monoclinic NiAuSb$_4$ [P2$_1$/c, No. 14] / r2SCAN / cell volume V: 273.4 Å³ / number of atoms in the cell: 12